DFT results

Compound & Space group & Method & Result \\
\hline
tetragonal LiKSO4 & #82 & r2SCAN+D4 & unit-cell volume (14 atoms) 217.8 Å³ \\
RuCuAl2 & P4/mmm & r2SCAN & unit-cell volume 52.48 Å³; number of atoms in the cell 4 \\
Cs7Th6ICl30 & R-3 & r2SCAN+rVV10 & unit-cell volume (hexagonal axes, 132 atoms) 3918 Å³; volume per atom 29.68 Å³ \\
monoclinic SnHfSi2O8 & #10 & r2SCAN & unit-cell volume (12 atoms) 119.9 Å³ \\